* NiO6PtTa (space group P4_2nm, #102): r2SCAN+U states at Fermi level with spin-orbit coupling 0.39 per eV per atom
* Sn3Ge5Si4 (space group Pm), B substituting for Si (next to 3 Ge and 1 Si), 12.5% B: r2SCAN meta-GGA density of states within about 0.4 eV of the Fermi level 0.125 states/eV per atom
* V2W7 (space group P-3m1, #164): r2SCAN meta-GGA reflectance (450 nm) 52 %, reflectance (550 nm) 54 %, reflectance (633 nm) 57 %, reflectance (650 nm) 58 %
* LaAl3(BO3)4 (space group R32), at 300 K: r2SCAN meta-GGA median free path (heat carriers) 24 nm, median speed (heat carriers) 3.4 km/s, median lifetime (heat carriers) 6.9 ps
* copper(I) thiocyanate (space group P6_3mc, #186), oxygen at the nitrogen position (O_N), in equilibrium with the competing phases the host would decompose into: r2SCAN with HSE06 band edges formation energy with Fermi level in mid gap 1.31 eV
* FeSbSe (space group P2_1/c, #14), chlorine at the selenium position (Cl_Se): r2SCAN with HSE06 band edges transition level above valence band (+1/0) 0.59 eV, transition level below conduction band (+1/0) 0.58 eV
* CrLaO6Te (space group P-31c, #163), temperature: 600 K: r2SCAN+U lattice thermal conductivity within one 100 nm grain (a) 3.7 W/(m K), lattice thermal conductivity within one 100 nm grain (b) 3.7 W/(m K), lattice thermal conductivity within one 100 nm grain (c) 2.6 W/(m K)
* Ca3Si4Zn2 (space group C2/m, #12): r2SCAN meta-GGA electrons per atom (filled shells, Zn 3d) 9.9, band centre from the Fermi level (filled shells, Zn 3d) -7.97 eV, electrons per atom (filled shells, Si 3p) 3.8, band centre from the Fermi level (filled shells, Si 3p) -3.06 eV
* FeGaIrO6 (space group P-31c), at 600 K: r2SCAN+U frequency below which heat is carried (50%) 69 cm-1, frequency below which heat is carried (90%) 208 cm-1
* Al5N6Sc (space group P3m1, #156), neutral vacant aluminum site (Va_Al) (site 4 of 5), calculated in a cell of 48 atoms: r2SCAN+rVV10 net spin moment of the cell 3 μB, largest spin moment on one atom 0.609 μB
* melt-quenched amorphous As–Te–Se (30 at.% As, 25 at.% Te and 45 at.% Se): r2SCAN+rVV10 (remark: a learned potential made the glass) harmonic heat capacity (500 K) 0.273 J/(g K), harmonic heat capacity (600 K) 0.274 J/(g K)
* benitoite-type BaO9Si4, nitrogen at the oxygen position (N_O), 6k site at (0.4, 0.26, 0.25): r2SCAN with HSE06 band edges transition level below conduction band (+1/0) 5.88 eV, transition level above valence band (0/-1) 2.11 eV, transition level below conduction band (0/-1) 4.08 eV
* pyrochlore scandium disilicate (space group Fd-3m, #227): r2SCAN meta-GGA energy above hull 68 meV/atom, cohesive energy 6.76 eV/atom, density 4.28 g/cm³; vs observed: density 4.28 g/cm³ (pyrochlore)
* AgRh3Zr8 (space group P4/mmm, #123): r2SCAN meta-GGA permittivity at 633 nm (ε1) 0.48, permittivity at 633 nm (ε2) 27
* Ba2Ca2OP2 (space group I4/mmm, #139): r2SCAN+rVV10 shifted to the HSE06 gap calculated onset above band gap 0.02 eV, onset of direct absorption at 10 per μm 2.81 eV, direct absorption at 589 nm 5.3 per μm, efficiency of an ideal solar cell 0.5 μm thick by direct absorption 32.0 %
* Br5K2ORe (space group I4mm, #107): r2SCAN+rVV10 energy above hull 68 meV/atom, cohesive energy 3.51 eV/atom, density 4.40 g/cm³, formation energy with spin-orbit coupling -1.271 eV/atom